First-principles data

We ran DFT-HSE06 on Ru$_2$ZrGe (#225) and found that its magnetic moment is 0.00 μB/formula unit.
When Bi$_2$NiO$_6$ (#136) is calculated with r2SCANh (remark: the magnetic order is undecided), the magnetic moment is 0.00 μB per formula unit.
When CrMnSb$_2$ (#164) is calculated with DFT-PBE, the total magnetic moment is 5.75 μB per formula unit.
When W$_3$MoZn$_4$Al$_8$ (#11) is calculated with r2SCAN+D4, the net moment is 0.00 μB/formula unit.